r²SCAN+rVV10 gives Na3Bi2ScSe6 [No. 12] an average electron effective mass of 0.49 m_e.
r²SCAN gives Ba2Ti3Ir4O18 [No. 14] an average electron effective mass of 11.00 m_e.
r²SCAN gives RbHgClF2 [P4/mmm] an average electron effective mass of 0.30 m_e.
rev-vdW-DF2 gives MoO3-II (sheared by +1.5% between the [100] and [010] axes) (remark: doubtful: two programs disagree under rev-vdW-DF2) an average electron effective mass of 0.99 m_e.